Computed values

At the r2SCAN+U level, FeCuBaF6 in #2 (remark: the magnetic order is undecided) shows a magnetic moment of 0.06 μB/atom.

According to DFT-r2SCAN, In2Ba6O in #14 has a density of 4.91 g/cm³.

At the r2SCAN with HSE06 band edges level, interstitial hydrogen in Pd3Nb2Se8 in #55 (growth conditions giving the lowest defect formation energy) shows a formation energy with Fermi level in mid gap of 1.13 eV.

According to r2SCAN+rVV10, C8H8FNO in #9 has an electrons per atom (filled shells, N 2p) of 3.7, a band centre from the valence band top (filled shells, N 2p) of -6.13 eV, an electrons per atom (filled shells, F 2p) of 5.3 and a band centre from the valence band top (filled shells, F 2p) of -6.18 eV.

At the MACE-MPA-0 (machine-learned potential) level, Pt2Co3 in #164 ((0001) in-plane biaxial strain of -1.5%) shows an energy relative to the unstrained cell of 8.794 meV/atom and a mean in-plane stress, positive in tension of -7.402 GPa.

At the DFT-r2SCAN level, Rh5TiSc2Si2 in #127 shows an electrons per atom (filled shells, Si 3p) of 2.8 and a band centre from the Fermi level (filled shells, Si 3p) of -4.72 eV.

According to DFT-r2SCAN, Cu5Pt2Mn in #55 has a field gradient Vzz (Mn) of 4.64 ×10²¹ V/m², a field gradient's asymmetry (Mn) of 0.07, a quadrupole coupling size (Mn) of 37.0 MHz and a highest NQR line (Mn) of 11.1 MHz.

At the r2SCAN+rVV10 level, Hg2GeSe4 in I-4 (at 300 K) shows a median free path (heat carriers) of 60 nm, a median speed (heat carriers) of 1.5 km/s and a median lifetime (heat carriers) of 32 ps.

According to r2SCAN+rVV10, the RbAlF4(001)/4H SiC(11-20) interface has a work of separation of 0.201 J/m², a shortest distance across of 3.17 Å and an interface dipole of -0.632 eV.

According to HSE06+D3(BJ), H2GaCl5 in #1 has a lowest optical phonon at the zone centre (negative if imaginary) of 43.18 cm⁻¹.

According to DFT-r2SCAN, AgPd5Sc3 in #193 has an electrons per atom (filled shells, Sc 3d) of 1.7, a band centre from the Fermi level (filled shells, Sc 3d) of -2.79 eV, an electrons per atom (filled shells, Pd 4d) of 9.3, a band centre from the Fermi level (filled shells, Pd 4d) of -3.41 eV, an electrons per atom (filled shells, Ag 4d) of 9.8 and a band centre from the Fermi level (filled shells, Ag 4d) of -5.13 eV.

According to r2SCAN+U, Pu3KRb2O12 in #166 has an energy above hull of 54 meV/atom and a density of 5.98 g/cm³.

At the RPA+ on HSE06's orbitals level, O_i migration in hexagonal boron nitride (charge state 0) (remark: this method missed its lab check) shows a migration barrier (within the (0 0 1) plane) of 0.79 eV.

At the a model fitted to full electron-phonon transport (PBEsol, on bands fitted to HSE06's, with spin-orbit coupling) level, niningerite (magnesium sulfide) (carriers: holes) shows a best power factor with holes, as a mean over directions, by a model fitted to full matrix elements of 7.3 μW/(cm K²).

At the DFT-r2SCAN level, Zn3CoHf in #11 shows a mean Bader charge (Hf) of 1.47 e, a mean Bader charge (Co) of -1.02 e and a mean Bader charge (Zn) of -0.15 e.

According to HISS, NiLaO6Br in #149 (at the lattice parameters of LaNiO6I) has a magnetic moment of 0.22 μB/atom.